Simulation summary

Formula	Space group	Theory	Static permittivity, as AMSET was given it	Polar phonon's effective energy [meV]
hexagonal Ba3BO3As	No. 194	phonons at Γ and the response to a field (r2SCAN+rVV10)	13.5	31